DFT results

| Formula | Symmetry | Theory | Interband imaginary permittivity ε″ at 3 eV | Interband imaginary permittivity ε″ at 5 eV |
|---|---|---|---|---|
| Ca2ZrRh4As3 | P-4m2, No. 115 | r²SCAN | 14 | 7.7 |